Simulation summary

* La2NiZnB in P4/mmm: HSEsol+SOC cell volume V (Z = 1) 109.3 Å³
* HfSSe in P-3m1: r2SCAN+rVV10 conventional cell volume 142.2 Å³, number of atoms in the cell 6
* Ba2SbZnN in P4/mmm: PBEsol conventional cell volume (5 atoms) 137.3 Å³
* SmCsTe2 in R-3m: PBE cell volume (hexagonal axes) 497.3 Å³, number of atoms in the cell 12
* Sn2CaSe2S in Amm2: PBEsol unit cell volume 606.8 Å³, number of atoms in the cell 24
* PdZrSrTe3 in P2_1/m: PET-OMAD-S+D3(BJ) (machine-learned potential) unit cell volume 305.1 Å³, number of formula units Z 2
* Al6PSb5 in Pmmm: PET-OMat-S (machine-learned potential) unit-cell volume 255.8 Å³, number of formula units Z 1
* Bi4Pt in I4_1/a: r2SCAN+rVV10 unit cell volume (20 atoms) 574.2 Å³
* ZnLi2Si2Te2Se4 in P1: r2SCAN unit cell volume 284.8 Å³, number of formula units Z 1, volume per atom 25.89 Å³
* MnRbTe2 in I-4m2: PET-OMat-S (machine-learned potential) unit cell volume (Z = 2) 282.2 Å³
* Al3Pt3BC in Amm2: PET-OMat-S (machine-learned potential) unit cell volume (Z = 2) 240.2 Å³
* BeFeMo in Cmcm: r2SCAN volume of the conventional unit cell (24 atoms) 276.0 Å³
* RhW15B16 in C2: r2SCAN unit cell volume 661.1 Å³, number of formula units Z 2, volume per atom 10.33 Å³
* V2TeSe6 in P-31m: BEEF-vdW volume of the conventional unit cell 218.8 Å³, number of atoms in the cell 9
* TeI in Cm: optB86b-vdW volume of the conventional unit cell (Z = 4) 294.7 Å³
* Cd3BeSeTe3 in Amm2: mBEEF unit-cell volume 485.0 Å³, number of atoms in the cell 16
* rock-salt silicon carbide in Fm-3m: r2SCAN unit-cell volume 65.28 Å³, number of formula units Z 4
* ZrTi2SnS8 in P3m1: r2SCAN+rVV10 cell volume (12 atoms) 257.3 Å³
* Tl2S in P63/mmc: r2SCAN cell volume (Z = 2) 190.4 Å³
* mercury telluride in P6_3mc: PET-OMat-S+D3(BJ) (machine-learned potential) unit cell volume (Z = 6) 422.1 Å³
* Ti3Ge in Cmcm: r2SCAN unit cell volume 267.2 Å³, number of atoms in the cell 16
* MoTaLiO6 in P-42_1m: HSE06 cell volume V (Z = 2) 201.6 Å³, volume per atom 11.20 Å³
* In3Rh2La3 in P-62m: SevenNet-0 (machine-learned potential) volume of the unit cell 208.6 Å³, number of formula units Z 1
* RuTi2Zr2 in R-3m: r2SCAN+rVV10 unit cell volume (hexagonal axes) 274.4 Å³, number of atoms in the cell 15